Simulation summary

formula, symmetry, functional, result
intermetallic BiIn2, #225, DFT (PBEsol), unit cell volume (Z = 4) 399.9 Å³; volume per atom 33.33 Å³
GaHf11N12 (gallium hafnium nitride), #156, DFT (r2SCAN), unit cell volume (24 atoms) 288.5 Å³
HfZr3O8 (hafnium zirconium oxide), #65, DFT (PBE), unit cell volume 311.6 Å³; number of formula units Z 2
Mg3BN3, P63/mmc, r²SCANh, unit cell volume 172.3 Å³; number of atoms in the cell 14
intermetallic RuPtNi2Al8, #5, DFT (PBE), unit cell volume (24 atoms) 366.4 Å³
Zr6GaC4 (zirconium gallium carbide), #63, DFT (r2SCAN), unit cell volume 670.6 Å³; number of atoms in the cell 44; volume per atom 15.24 Å³
intermetallic CaTmCo7, #166, DFT (PBE), unit cell volume (hexagonal axes) 770.6 Å³; number of atoms in the cell 54
ThTe2I2, #12, r²SCAN+rVV10, unit cell volume (20 atoms) 802.0 Å³; volume per atom 40.10 Å³